First-principles data

Formula & Symmetry & Method & Remark & Result \\
\hline
tungsten monohydride & P6$_3$/mmc & r2SCAN & - & resistivity times mean free path along worst axis 19.4 ×10⁻¹⁶ Ω m² \\
SbTa$_5$ & P$\bar{6}$2m & SevenNet-l3i5 (machine-learned potential) & without LO-TO splitting & highest zone-center phonon 165 cm⁻¹ \\